Computed values

Calculations on MgHf3S6 in C2/m (wavelength: 633, thickness: 10) with r²SCAN+rVV10 yield a minimum plasma frequency over polarization directions of 1.90 eV, a plasma frequency anisotropy ω_p,mid/ω_p,max along the principal axes of 0.99, a transparency bandwidth above the lowest plasmon energy of 0.98 eV, a reflectivity R(λ = 633 nm) of 10 %, a −ε_1/ε_2 at 633 nm of 0.00 and a CIELAB L* of 47.
Calculations on a-Ga26Ge12Te62 (at.%) with r²SCAN+rVV10 (remark: a learned potential made the glass) yield a harmonic lattice specific heat C_V at 500 K of 0.232 J/g·K and a harmonic lattice specific heat C_V at 600 K of 0.233 J/g·K.
Calculations on AcPtAl2Ge in I4mm with DFT (r2SCAN) yield an absorption cross section per particle volume (C_abs/V) for a small sphere immersed in water, 400 to 700 nm of 14 μm²/μm³ and an absorption cross section per particle volume (C_abs/V) for a small sphere immersed in water, 700 to 1350 nm of 5.2 μm²/μm³.
Calculations on TaPd12In3 in P4/mmm with DFT (r2SCAN) (remark: metallic, and in good metals electrons carry most of the heat) yield a ratio of bulk to shear moduli (K/G) of 2.68, a P-wave velocity V_P of 4.65 km s⁻¹, a transverse speed of sound of 2.32 km s⁻¹, an average elastic wave velocity v_m of 2.60 km s⁻¹, a Θ_D of 309 K and a theoretical minimum κ_L of 0.82 W/mK.
Calculations on Mg on B's site next to a vacancy of B in h-BN in P63/mmc with hybrid DFT (HSE06) (remark: Mg_B–v_B(0) can rearrange into a lower defect; Mg_B–v_B(0) has rearranged away from the named sites; Mg_B–v_B can rearrange into a lower defect; v_B can rearrange into a lower defect) yield a complex binding energy ((Mg_B-Va_B)[0] from Mg_B[0] + Va_B[0], > 0 is attractive) of 3.37 eV.
Calculations on Nb(110) on TiSi(001) (FeB structure) with r²SCAN+rVV10 yield an interfacial spacing d of 1.83 angstrom.
With r²SCAN+rVV10, we obtain for Ta(110) on WSi2(001) (molybdenum disilicide structure) (remark: this method failed its lab check) an interfacial cleavage energy of 4.66 J m⁻², a work of adhesion (capped at twice the metal surface energy) of 4.66 J m⁻² and an equilibrium wetting angle θ_eq of 51 degrees.
With DFT (r2SCAN), we obtain for Ti2N2O in C2/m a cell volume per atom of 10 Å³/atom.
With r²SCAN+D3(BJ), we obtain for ordered In0.75Al0.25P0.75As0.25 in Cm (+2.4% biaxial strain in the (010) plane, other dimensions held) a calculated smallest valence-to-conduction band gap at the same k-point of 0.982 eV.
Calculations on monolayer Bi2Te3 on Pd(111) with r²SCAN+rVV10 yield an unrelaxed W_sep of 1.75 J m⁻², a height of the monolayer above the substrate surface of 2.17 angstrom, a contact work function of 5.20 eV and a VL shift on addition of the two-dimensional layer of -0.526 eV.
Calculations on a (111)-oriented monoclinic copper monoxide surface in C2/c with r²SCAN+U+rVV10 yield a surface ionisation energy of 5.3 eV. In the lab, CuO (C2/c) shows a surface ionisation energy of 5.34 eV (photoemission threshold).
With DFT (r2SCAN), we obtain for VMn5Si2 in R-3m a spin polarization at the Fermi level of 100 %.